[r²SCAN+rVV10 shifted to the HSE06 gap] Mg2TeS (P3m1, trigonal): refractive index at long wavelengths = 2.17, electronic permittivity = 4.69, refractive index at 589 nm = 2.27, birefringence at long wavelengths = 0.040, birefringence at 589 nm = 0.052, onset of direct absorption at 1 per μm = 3.37 eV
[r2SCAN meta-GGA] inverse Heusler Fe2CoSi (F-43m) (remark: metallic, and in good metals electrons carry most of the heat): bulk over shear modulus = 1.95, longitudinal sound speed = 6.93 km/s, transverse sound speed = 3.83 km/s, mean sound speed = 4.26 km/s, Debye temperature = 575 K, minimum lattice thermal conductivity = 1.7 W/(m K)
[r2SCAN meta-GGA] Sr2Pd4Sn3As (P-4m2, tetragonal), neutral Sn_Pd (site 2 of 3), periodic cell with 30 atoms: density of states within about 0.4 eV of the Fermi level = 0.435 states/eV per atom
[r2SCAN meta-GGA] W2Mo2CrC5 (Cm, monoclinic): density of states within about 0.4 eV of the Fermi level = 0.221 states/eV per atom, energy relative to the Amm2 order with 25% unlike pairs = -6.384 meV/atom